{"compound": "LuScO₃", "space_group": "Pnma, No. 62", "system": "free carriers (electrons)", "method": "HSE06+SOC", "Seebeck coefficient S at T = 900 K and doping concentration 1e+18 cm⁻³ [uV/K]": -845, "Seebeck coefficient S at T = 900 K and doping concentration 1e+19 cm⁻³ [uV/K]": -647, "Seebeck coefficient S at T = 900 K and doping concentration 1e+20 cm⁻³ [uV/K]": -449, "Seebeck coefficient S at T = 900 K and doping concentration 1e+21 cm⁻³ [uV/K]": -256}